Computed values

| formula | symmetry | system | theory | electronic heat capacity coefficient γ [mJ/(mol K²)] |
|---|---|---|---|---|
| TaCo2Al | Fm-3m | -2.25% biaxial strain in (001), no Poisson relaxation | PBEsol+DMFT | 19.184 |
| BaCaNb2O6 | Fm-3m | at 7.5 GPa | PBEsol+DMFT | 7.55 |
| NbRhCo4 | F-43m | - | PBEsol+DMFT | 72.30 |
| Nb3Ga4 | Immm | - | PBEsol+DMFT | 7.861 |
| Sr2NiO4 | I4/mmm | - | PBEsol+DMFT | 2.478 |
| La2CoPdGe2N2 | P-4m2 | - | PBEsol+DMFT | 9.184 |
| CoPtNi | Imm2 | - | PBEsol+DMFT | 51.96 |
| Rh4Ga3Ge | P4/mmm | - | PBEsol+DMFT | 7.528 |